Computed values

* In0.1875Al0.6875Ga0.125N/GaN heterojunction on a (0001) GaN substrate: HSE06+SOC (remark: this method failed a lab check: barrier for holes) hole barrier from In0.1875Al0.6875Ga0.125N into GaN -0.314 eV
* ZnO/MgxZn1−xO (x = 0.3125) heterojunction on a (0001) In0.25Al0.75N substrate: HSE06+SOC (remark: this method failed a lab check: barrier for holes) hole barrier from ZnO into Mg0.3125Zn0.6875O 0.236 eV
* In0.5Al0.125Ga0.375P/Zn0.5625Mg0.4375Se on Ge(110): HSE06+SOC hole barrier from In0.5Al0.125Ga0.375P into Zn0.5625Mg0.4375Se 0.710 eV, computed E_g(In0.5Al0.125Ga0.375P) 2.08 eV, computed E_g(Zn0.5625Mg0.4375Se) 2.77 eV
* LaScO3/PbZrO3 heterojunction on a (001) PbZrO3 substrate: a dielectric-dependent hybrid+SOC hole barrier from LaScO3 into PbZrO3 -0.754 eV, computed E_g(LaScO3) 6.038 eV, computed E_g(PbZrO3) 3.495 eV
* Ba0.5Pb0.5Zr0.5Sn0.5O3/BaZrO3 on Ba0.5Pb0.5Zr0.5Sn0.5O3(001): a dielectric-dependent hybrid+SOC hole barrier from Ba0.5Pb0.5Zr0.5Sn0.5O3 into BaZrO3 0.515 eV, computed E_g(Ba0.5Pb0.5Zr0.5Sn0.5O3) 4.588 eV, computed E_g(BaZrO3) 5.260 eV
* Hg0.25Mg0.75Se0.6875Te0.3125/In0.1875Al0.8125As0.375Sb0.625 heterojunction on a (110) GaSb substrate: HSE06+SOC hole barrier from Hg0.25Mg0.75Se0.6875Te0.3125 into In0.1875Al0.8125As0.375Sb0.625 -1.00 eV, computed E_g(Hg0.25Mg0.75Se0.6875Te0.3125) 1.85 eV, computed E_g(In0.1875Al0.8125As0.375Sb0.625) 1.45 eV